First-principles data

RPBE run on body-centered cubic gold finished: unit cell volume = 37.53 Å³, number of atoms in the cell = 2
r²SCAN+D3 run on β-copper(I) iodide (P63mc) finished: unit cell volume = 106.9 Å³, number of atoms in the cell = 4
rev-vdW-DF2 run on molybdenum trioxide-II finished: unit cell volume (8 atoms) = 102.0 Å³
PET-OMAD-S (machine-learned potential) run on tetragonal Mg4ZnSn (P4/mmm) finished: unit cell volume = 142.9 Å³, number of atoms in the cell = 6
r²SCAN+rVV10 run on Ti2RuPd (Fm-3m) finished: unit cell volume = 238.1 Å³, number of atoms in the cell = 16
OFR2 run on rhombohedral CsSbTe2 (R3m) finished: unit cell volume (hexagonal axes, Z = 3) = 459.7 Å³
GGA-PBE run on MgCdZn2O4 (P3m1) finished: unit cell volume = 106.7 Å³, number of formula units Z = 1
r²SCAN run on trigonal Th2N2S (P-3m1) finished: unit cell volume = 97.15 Å³, number of formula units Z = 1
r²SCAN run on Rb3AuSn4 (Pmmn) finished: unit cell volume (16 atoms) = 636.2 Å³
GGA-PBEsol run on half-Heusler ScPdSb (F-43m) finished: unit cell volume (12 atoms) = 248.8 Å³, volume per atom = 20.73 Å³
r²SCAN+SOC run on Hg2PtCu3 (P-3m1) finished: unit cell volume = 89.81 Å³, number of formula units Z = 1
GGA-PBE run on tetragonal actinium oxyiodide (P4/nmm) finished: unit cell volume (Z = 2) = 191.0 Å³